First-principles data

compound; symmetry; theory; result
CuZnHgBS4; I-4; HSEsol; incompressibility 94 GPa
BaAg2Sb2; Cmme, orthorhombic; r2SCAN+SOC; DOS within ~0.4 eV of EF 0.303 states/eV per atom